DFT results

crystal	space group	method	result
intermetallic Sc₃AuGa₅	P-62m	r²SCAN	volume of the unit cell (Z = 1) 159.6 Å³
Y₂ScBC₃	Cmcm	r²SCAN	volume of the unit cell (28 atoms) 397.6 Å³
BiMgO(PO₄)	P2₁/c	r²SCAN	volume of the unit cell (Z = 4) 404.2 Å³
lanthanum indium oxide (La₉In₃O₂)	P-3m1	r²SCAN	volume of the unit cell (Z = 1) 402.9 Å³